Calculations on CeTi14Sn4TcO40 in P1, #1 with DFT-r2SCAN yield an atomic volume of 11 A^3/atom. With DFT-r2SCAN, we obtain for the (001) surface of NdPdSn in Pnma (ending in Nd over PdSn) an outward displacement of the outermost Nd atoms relative to the slab centre of -0.33 Å. Calculations on Ti6Co2AuC6 in Cmme, #67 (double counting: fixed, bands: pbesol, kelvin: 600) with PBEsol+DMFT at 600 K with a fixed double counting yield a smaller of the magnetic-ion shares of the valence and conduction band edge states in DMFT, taken as 0 when no gap exists or a wide band sets it of 0.00 %. Calculations on Sr5CaS6 in C2/m, #12 with r2SCAN+rVV10 yield an E_f of -2.5 eV/atom. Calculations on ZrPdIn in P63/mmc, #194 with DFT-r2SCAN yield an electron occupation of the 5p subshell per indium atom of 2.3 and a centroid of the occupied In 5p PDOS (E_F = 0) of -2.88 eV. With DFT-HSE06, we obtain for C26H20FeN10O4S2 in P-1, #2 a calculated bandgap of 1.8 eV. With DFT-PBEsol, we obtain for CaSiN2 in I-42d an effective mass of electrons of 1.31 m0. Calculations on CsNiO2 in Cmcm, #63 (spins ferromagnetic) with DFT-PBEsol yield a net magnetization of 0.2 μB/atom.